With PBEsol, we obtain for Hf4GaSi (I422) an in-plane ρλ product of 18.61 10⁻¹⁶ Ω m², a ρλ product along [001] of 9.579 10⁻¹⁶ Ω m², a Poisson's ratio ν<sub>H</sub> in the Hill approximation of 0.237, a polycrystalline longitudinal elastic wave velocity v<sub>l</sub> of 4.589 km/s, a shear sound speed (polycrystalline) of 2.695 km/s and a Debye temperature Θ<sub>D</sub> from the average sound velocity of 335.4 K. With r2SCAN, we obtain for LuCaS<sub>2</sub> (P4/mmm) an in-plane ρλ product of 16.20 10⁻¹⁶ Ω m² and a ρλ product along [001] of 18.08 10⁻¹⁶ Ω m². With r2SCAN, we obtain for NiCuW<sub>2</sub> (P4/mmm) an in-plane ρλ product of 6.909 10⁻¹⁶ Ω m² and a ρλ product along [001] of 11.16 10⁻¹⁶ Ω m². With PBEsol, we obtain for CuW (P4/mmm) (constrained to the WIr lattice) an in-plane ρλ product of 6.708 10⁻¹⁶ Ω m² and a ρλ product along [001] of 10.16 10⁻¹⁶ Ω m². Calculations on PdLaTe (P-6m2) with r2SCAN yield an in-plane ρλ product of 25.15 10⁻¹⁶ Ω m² and a ρλ product along [001] of 9.804 10⁻¹⁶ Ω m². With SOGGA, we obtain for InPt<sub>2</sub>Mg (P4/mmm) an in-plane ρλ product of 17.41 10⁻¹⁶ Ω m² and a ρλ product along [001] of 7.302 10⁻¹⁶ Ω m². With r2SCAN, we obtain for InNi2Sn (P4/mmm) an in-plane ρλ product of 12.13 10⁻¹⁶ Ω m² and a ρλ product along [001] of 10.74 10⁻¹⁶ Ω m². With LDA, we obtain for Zn<sub>2</sub>AuCa (R3m) an in-plane ρλ product of 8.940 10⁻¹⁶ Ω m² and a ρλ product along [001] of 13.09 10⁻¹⁶ Ω m². Calculations on Rh<sub>2</sub>Pd (P-3m1) with PBEsol yield an in-plane ρλ product of 3.964 10⁻¹⁶ Ω m² and a ρλ product along [001] of 5.120 10⁻¹⁶ Ω m². With PBEsol, we obtain for WTaGeSi<sub>3</sub> (P4mm) an in-plane ρλ product of 16.33 10⁻¹⁶ Ω m², a ρλ product along [001] of 63.15 10⁻¹⁶ Ω m², a Poisson's ratio ν<sub>H</sub> in the Hill approximation of 0.175, a polycrystalline longitudinal elastic wave velocity v<sub>l</sub> of 6.476 km/s, a shear sound speed (polycrystalline) of 4.065 km/s and a Debye temperature Θ<sub>D</sub> from the average sound velocity of 549.8 K. With PBEsol, we obtain for Cu<sub>3</sub>Se<sub>2</sub> (R32) an in-plane ρλ product of 19.31 10⁻¹⁶ Ω m², a ρλ product along [001] of 9.297 10⁻¹⁶ Ω m², a Poisson's ratio ν<sub>H</sub> in the Hill approximation of 0.377, a polycrystalline longitudinal elastic wave velocity v<sub>l</sub> of 4.027 km/s, a shear sound speed (polycrystalline) of 1.791 km/s and a Debye temperature Θ<sub>D</sub> from the average sound velocity of 237.9 K.